B20 cobalt monosilicide [P213] was studied in r²SCANh, where its spin moment of Co equals 0.00 μB.